The La(3d) photoemission peak of La3Au3Bi4 [I-43d, No. 220] (reference: fcc lanthanum, in space group 225) was studied in r²SCAN, where its initial-state shift equals -0.07 eV.